## orthorhombic Bi$_{2}$TeY$_{3}$ (Immm)
r2SCAN+rVV10 results
difference in %R between polarizations (λ = 1550 nm): 1 points